Computed values

WC predicts that Mg2 Pb1 Se4 Sn1 [P2/m, no. 10] has a hole mass (harmonic mean over directions) of 0.225 m_e.
r²SCAN predicts that the (312) Ge1 Nb6 V1 surface [Pm$\bar{3}$, no. 200] has a work function of 3.74 eV.
r²SCAN gives Ti3TaFe2 [P4/mmm] a magnetisation of 0.037 T and a spin polarisation at Fermi level of 16 %.
r2SCAN+D3(BJ) gives S3 Se2 Sn3 Te1 [P3m1, no. 156] (on the lattice of Pt3TeS3Se2) a density of states within about 0.2 eV of the Fermi level of 0.119 states/eV per atom.
r²SCAN gives Al2SiSe [I-42d] (at 600 K) a lattice thermal conductivity of 8.2 W/(m K), an isotopically pure lattice thermal conductivity of 8.4 W/(m K), a lattice thermal conductivity in 100 nm grains of 5.0 W/(m K), a lattice thermal diffusivity of 4.8 mm²/s, an isochoric heat capacity of 1.70 MJ/(m³ K) and a heat capacity weighted anharmonic linewidth percent of frequency of 1.9.
r²SCAN gives Sc1 Y3 [Pmm2, no. 25] a unscreened plasma energy of free electrons of 2.71 eV, a least unscreened plasma energy over polarisations of 2.20 eV, a lowest plasmon of 11.92 eV, a plasmonic quality −ε1/ε2 at 633 nm of 0.01, a sunlight absorbed by an opaque piece of 45 % and a daylight through a 10 nm film of 26 %.
r2SCAN+rVV10 with HSE06 band edges predicts that P63/mmc Zr2InN(0001) on Pca21 CoAsS(010) (remark: this method failed a lab check: a barrier's change between two metals on one substrate) has an electron barrier of 0.63 eV and a hole barrier of 1.16 eV.
r2SCAN+rVV10 predicts that Ag2 Ba1 Bi1 P1 [P4/nmm, no. 129] has an interband ε2 (0.5 eV) of 24, an interband ε2 (0.75 eV) of 18, an interband ε2 (1 eV) of 9.8, an interband ε2 (1.25 eV) of 6.8, an interband ε2 (1.5 eV) of 5.9 and an interband ε2 (2 eV) of 6.7.
HSE06 gives Ag1 F7 In2 [R$\bar{3}$m, no. 166] a volume of 13.6 Å³ per atom.
r2SCAN+U gives Cu1 O2 Pd1 [Pmmm, no. 47] a net moment of 0.00 μB per atom.
r2SCAN+rVV10 predicts that Ba1 Mn1 Se3 Yb1 [Cmcm, no. 63] has an energy of formation of -1.88 eV per atom.
r²SCAN predicts that As1 Ba2 O1 P1 Zn2 [Cm, no. 8] has an energy of formation of -1.40 eV per atom.
r²SCAN predicts that Sc2Ru5B2Sb [P4/mbm] has a calculated band gap with spin-orbit coupling of 0.00 eV.
r2SCAN+rVV10 predicts that As1 Ba1 Ca1 Mg1 Sb1 [Cmc2$_{1}$, no. 36] has a quadrupole coupling size (As) of 35.5 MHz and a highest NQR line (As) of 18.0 MHz.
HSE06 gives a neutral nickel-on-lanthanum antisite (7-fold site) in La4 Ni3 Pb4 [R3, no. 146] (33-atom cell, from the pure elements) (remark: doubtful: it includes the strain energy of another functional's geometry) a defect formation energy of 1.14 eV.
r2SCAN+U predicts that Fe2 Ge1 O4 [I4$_{1}$/a, no. 88] has a mean phonon frequency (Fe) of 210 cm-1, a mean phonon frequency (Ge) of 292 cm-1 and a mean phonon frequency (O) of 448 cm-1.
an optimally tuned hybrid gives S2 Si1 [I$\bar{4}$2d, no. 122] a calculated band gap of 5.71 eV.
r²SCAN gives Ba2 Cu2 O5 [Pna2$_{1}$, no. 33] (at 600 K) a frequency below which heat is carried in 100 nm grains (50%) of 40 cm-1 and a frequency below which heat is carried in 100 nm grains (90%) of 155 cm-1.
r²SCAN gives Ba1 O11 Ti5 [P2$_{1}$/c, no. 14] an energy above hull of 1 meV/atom, a cohesive energy of 6.71 eV/atom and a density of 4.55 g/cm³. When it is measured, the density is 4.58 g/cm³ (monoclinic, X-ray density, X-ray diffraction).
r²SCAN predicts that Co1 N1 Zr2 [Cmcm, no. 63] has a mean Bader basin volume (Zr) of 13.5 Å³, a mean Bader basin volume (Co) of 17.2 Å³ and a mean Bader basin volume (N) of 13.3 Å³.
r²SCAN gives CoPt6In [P4/mmm] (-1% biaxial strain in the (001) plane) (remark: not the ground state) a net moment of 0.42 μB per atom.
B3LYP predicts that C$_{5}$H$_{12}$Cl$_{2}$N$_{2}$Pd [P2$_{1}$2$_{1}$2$_{1}$, no. 19] has a calculated band gap of 4.14 eV.
r²SCAN gives Cr2Co3Ir3 [Pm] an elastic constant (C11) of 411 GPa, an elastic constant (C12) of 109 GPa, an elastic constant (C13) of 136 GPa, an elastic constant (C22) of 407 GPa, an elastic constant (C23) of 113 GPa and an elastic constant (C33) of 388 GPa.
r2SCAN shifted to the HSE06 gap predicts that K4AtO5 [I4] has a refractive index at 589 nm (across c) of 2.00 and a refractive index at 589 nm (along c) of 1.63.